Simulation summary

formula, space group, theory, result
LaMgPd2In4, No. 38, r²SCAN, unit cell volume (Z = 2) 358.6 Å³
Y2InC, No. 194, HSE, unit cell volume 184.1 Å³; number of atoms in the cell 8
TcCo2Ru, No. 156, r²SCAN, unit cell volume 50.20 Å³; number of formula units Z 1; volume per atom 12.55 Å³
Cu2CdHfS2Se2, No. 42, HSE, unit cell volume (32 atoms) 740.0 Å³
rhombohedral potassium niobate, -, HSE, "unit cell volume (hexagonal axes, Z = 3) 194.4 Å³"
Mo2IrPt5, No. 38, MACE-MPA-0 (machine-learned potential), unit cell volume 241.6 Å³; number of atoms in the cell 16; volume per atom 15.10 Å³
Sr2AuO4, No. 139, GGA-PBEsol, unit cell volume 203.8 Å³; number of atoms in the cell 14; volume per atom 14.56 Å³
Ca4AuAl, No. 11, r²SCAN, unit cell volume (12 atoms) 360.7 Å³
Ta4AlC3 MAX phase, -, "r²SCAN, at 300 K with vibrations", unit cell volume (Z = 2) 205.1 Å³
Hf6PtAl2, No. 189, r²SCAN, unit cell volume (9 atoms) 181.2 Å³
2H-tungsten disulfide, -, MACE-MPA-0+D3(BJ) (machine-learned potential), unit cell volume 107.6 Å³; number of formula units Z 2
LaTiAl2O6, No. 123, SevenNet-0 (machine-learned potential), unit cell volume 102.4 Å³; number of formula units Z 1; volume per atom 10.24 Å³